augelite Al2PO7H3
functional: r²SCAN
volume per atom: 9.5 Å3/atom

CoSrF4 in Ama2
functional: r²SCAN+U
formation energy per atom: -3.24 eV atom⁻¹

TaZr5N6 in Pm, S_{N} (next to 1 Ta and 5 Zr), 1 in 12
functional: HSE06
N(E) within ~0.4 eV of EF: 0.280 states/eV per atom

Ti4VAu3 in P4/mmm
functional: r²SCAN
intensity reflection coefficient at 450 nm: 51 %
intensity reflection coefficient at 550 nm: 52 %
intensity reflection coefficient at 633 nm: 55 %
intensity reflection coefficient at 650 nm: 56 %

VO(H2PO2)2·H2O in C2/c
functional: r²SCAN+U+rVV10
average QTAIM charge of V: 2.17 e
average QTAIM charge of H: -0.15 e
average QTAIM charge of P: 3.42 e
average QTAIM charge of O: -1.35 e

BiMn2O2(PO4) in Pnma
functional: r²SCAN+U
shear modulus of elasticity: 37 GPa
Young's modulus E: 98 GPa

PtIr2Rh3 in P4/mmm
functional: r²SCAN
Rh 4d PDOS per atom integrated over occupied states: 8.2
centre of gravity of the occupied Rh 4d states with respect to the Fermi energy: -3.25 eV
Ir 5d PDOS per atom integrated over occupied states: 7.8
centre of gravity of the occupied Ir 5d states with respect to the Fermi energy: -3.84 eV
Pt 5d PDOS per atom integrated over occupied states: 8.8
centre of gravity of the occupied Pt 5d states with respect to the Fermi energy: -3.72 eV

TmPb2SbO6 in R-3
functional: r²SCAN
bulk modulus: 135 GPa

SnCdAg2Te4 in I-42m, negative charge carriers (e⁻)
functional: r²SCAN with spin–orbit coupling
remark: The undoped crystal's own electrons and holes change the coefficient by 10 μV/K or more up to 10¹⁸ per cm³ at 300 K, up to 10¹⁹ at 600 K and up to 10¹⁹ at 900 K, and the second set's often at heavier doping and lower temperature too. Those values hang on the gap, and on giving electrons and holes the same relaxation time. r2SCAN usually makes a gap too narrow. HSE06 gives these bands a gap of 0.38 eV
thermoelectric power (TEP) at 300 K with doping of 1e+18 per cubic centimetre: -103 μV K⁻¹
thermoelectric power (TEP) at 300 K with doping of 1e+19 per cubic centimetre: -107 μV K⁻¹
thermoelectric power (TEP) at 300 K with doping of 1e+20 per cubic centimetre: -60 μV K⁻¹

AlB2N2As in P3m1
functional: r²SCAN
volume per atom: 10.1 Å3/atom

Bi3SbSTe5 in R3m
functional: rev-vdW-DF2
volume per atom: 32.6 Å3/atom

MgZnPtO4 in Imma, holes
functional: HSE06 with spin–orbit coupling
thermoelectric power (TEP) at 300 K with doping of 1e+18 per cubic centimetre: 578 μV K⁻¹
thermoelectric power (TEP) at 300 K with doping of 1e+19 per cubic centimetre: 380 μV K⁻¹
thermoelectric power (TEP) at 300 K with doping of 1e+20 per cubic centimetre: 192 μV K⁻¹
thermoelectric power (TEP) at 300 K with doping of 1e+21 per cubic centimetre: 60 μV K⁻¹